Zn2GeSiAs4 (I-4) | MS1 | unit cell volume: 354.7 Å³ | number of atoms in the cell: 16
RuNi2Ge (No. 225) | SCAN | unit cell volume: 191.5 Å³ | number of atoms in the cell: 16
ZrAgAl (Cmcm) | PBEsol | unit cell volume (12 atoms): 215.5 Å³ | volume per atom: 17.96 Å³
MgGa2Ge (No. 123) | r2SCAN | unit cell volume (Z = 1): 72.24 Å³